r²SCAN+rVV10 run on monoclinic Al1 Pt1 Te4 (C2/m, monoclinic) finished: rigidity modulus = 19.8 GPa, elastic modulus = 52.4 GPa, Poisson coefficient = 0.33, mass density = 7.75 g/cc, bulk modulus −V(∂P/∂V) = 45.5 GPa, Ranganathan–Ostoja-Starzewski anisotropy index = 4.5